Computed values

Ca3AgGa (Cmcm) | r2SCAN meta-GGA | imaginary dielectric function ε_2 (interband only) at 3 eV: 5.5 | imaginary dielectric function ε_2 (interband only) at 5 eV: 4.4
BaIr2Ga2 (I4/mmm) | r2SCAN meta-GGA | DOS at the Fermi level (SOC included): 0.26 per eV per atom
Er5Si3C (P63/mcm) | r2SCAN meta-GGA | V_zz(Si): 3.92 ×10²¹ V/m² | η of the EFG at Si: 0.24 | V_zz(C): -1.18 ×10²¹ V/m² | η of the EFG at C: 0.00
Mg6RhIn2 (P-62m) | r2SCAN meta-GGA | E_form: -0.26 eV atom⁻¹
cubic diamond (carbon), defect pair of Si at a substitutional site and Sn at a substitutional site (Si_C–Sn_C) | HSE06 hybrid DFT | net spin moment at charge +2: 0 Bohr magnetons | net spin moment at charge +1: 1 Bohr magnetons | net spin moment at charge 0: 0 Bohr magnetons
V3In (P4/mmm) | HISS | theoretical bandgap energy: 0.00 eV; vs experiment: V3In (phase not stated): band gap 0 eV (a metal, no gap)
half-Heusler ZrPdGe (F-43m), (110) surface, 6.5 Å film | DFT (PBEsol) | work function φ: 4.08 eV
IrSi3P2 (P1) | r2SCAN meta-GGA (remark: signs depend on the cell's orientation) | Pockels coefficient r33: 1.66 pm/V | Pockels coefficient r53: 0.75 pm/V | Pockels coefficient r12: 0.71 pm/V | Pockels coefficient r31: 0.63 pm/V | Pockels coefficient r61: 0.54 pm/V | Pockels coefficient r11: -0.51 pm/V
HfZrNi6 (P63/mmc) | r2SCAN meta-GGA | number of electrons in occupied 5d states per Hf atom: 3.2 | Hf 5d-band center vs. E_F (occupied states): -3.24 eV | number of electrons in occupied 4d states per Zr atom: 3.2 | Zr 4d-band center vs. E_F (occupied states): -3.49 eV | number of electrons in occupied 3d states per Ni atom: 8.9 | Ni 3d-band center vs. E_F (occupied states): -2.31 eV
Sr2Pd5Ga4 (Fmmm) | r2SCAN meta-GGA | abs(C_Q) for Ga: 35.4 MHz | highest nuclear quadrupole resonance frequency of gallium: 18.2 MHz
La6OsPt2Cl3 (C2/m) | r2SCAN+rVV10 | volume-normalized absorption cross section of a small nanosphere in water (400–700 nm): 15 μm²/μm³ | volume-normalized absorption cross section of a small nanosphere in water (700–1350 nm): 11 μm²/μm³
YAc(AsO4)2 (I-4) | HSE06 hybrid DFT | theoretical min. direct gap: 5.87 eV | theoretical band gap with SOC: 5.79 eV | theoretical E_g^dir (with SOC): 5.79 eV
FeNiPd (C2/m) | r2SCAN+SOC | spin magnetization: 1.25 T
SbOF3 (P-1), interstitial H, in equilibrium with the phases into which the crystal would decompose | r2SCAN+rVV10 with HSE06 band edges | E_form (E_F at midgap): 0.06 eV
Ba2CaS3 (P-3m1) | r2SCAN+SOC | spin-orbit splitting energy Δ_0 of the valence band: 0.12 eV | magnitude of the valence-band spin splitting: 0.00 meV | VB spin-splitting coefficient α: 0.00 eV Å | SOC-induced conduction-band spin splitting: 0.00 meV | linear spin-splitting coefficient of the conduction band: 0.00 eV Å
a-Ge28Se55.4Te16.6 | HSE06 hybrid DFT (remark: a learned potential made the glass) | theoretical band gap (tail states excluded): 1.978 eV
MgGaF6 (Fm-3m) | r2SCAN meta-GGA | mean atomic volume: 14.2 Å³/atom
MgCoIrGa (F-43m) | r2SCAN meta-GGA | number of electrons in occupied 4p states per Ga atom: 2.7 | Ga 4p-band center vs. E_F (occupied states): -3.90 eV
CaSn5 (P6/mmm) | r2SCAN meta-GGA | unscreened free-carrier plasma energy ħω_p: 6.98 eV | unscreened plasma energy (minimum over polarisation directions): 5.35 eV | lowest plasmon excitation energy: 13.02 eV | −Re(ε)/Im(ε) at a wavelength of 633 nm: 1.1 | solar absorptance α_s (opaque): 20 % | fraction of daylight transmitted by a 10-nm-thick film: 14 %
Ca2MgIr4P3 (P-4m2) | r2SCAN meta-GGA | density of states at the Fermi level: 0.33 per eV per atom
RhCo3Ag3Cu (P-4m2), -2.25% biaxial strain in the (110) plane, other dimensions held | r2SCAN meta-GGA | magnetic moment: 0.83 μB/atom
NdNbO4 (C2/c), at 600 K | r2SCAN meta-GGA | lattice component of thermal conductivity (κ_l): 2.1 W m⁻¹ K⁻¹ | κ_L (isotopically pure): 2.1 W m⁻¹ K⁻¹ | lattice contribution to the thermal conductivity with 100 nm grains: 1.9 W m⁻¹ K⁻¹ | lattice thermal diffusivity α_L: 0.73 mm²/s | heat capacity at constant volume (C_v): 2.86 MJ/(m³ K) | heat-capacity-weighted phonon–phonon linewidth in per cent of frequency: 6.0
SrAu2Si2 (I4/mmm) | r2SCAN meta-GGA | avg. Bader charge (Sr): 1.41 e | avg. Bader charge (Au): -0.83 e | avg. Bader charge (Si): 0.12 e
CsAmS2 (R-3m) | r2SCAN+rVV10 | abs(C_Q) for S: 1.69 MHz | highest nuclear quadrupole resonance frequency of sulfur: 0.846 MHz
Ca5CAs2 (P212121) | r2SCAN meta-GGA | magnetic moment: 0.00 μB/atom
Ba8Ag2As (Cm) | r2SCAN meta-GGA | magnetisation μ_0M: 0.013 T | spin polarization P at the Fermi energy: -13 %
PdRuGe (P63/mmc) | MS1 | mean atomic volume: 14.1 Å³/atom
FeNiB (Pnma) | r2SCAN+SOC | spin magnetization: 1.21 T
CuSn2Sb3 (Cc), Pb on the Sn site (Pb_Sn) (site 2 of 2), 1 in 12 | r2SCAN+SOC | electronic DOS in a window of about ±0.4 eV centered on the Fermi energy: 0.142 states/eV per atom
La4RhSb (C2/c) | r2SCAN meta-GGA | DOS at the Fermi level (SOC included): 0.72 per eV per atom
C5H6N4O (P21/c) | r2SCAN+rVV10 | electron effective mass along [010]: 3.9 m_e | electron effective mass m_e* at 9° from a: 4.3 m_e | electron m* at 9° relative to the a–b plane normal: 6.1 m_e
LaCu2Ge2 (I4/mmm) | r2SCAN meta-GGA | mean E_vac for a set of vacancies: 1.63 eV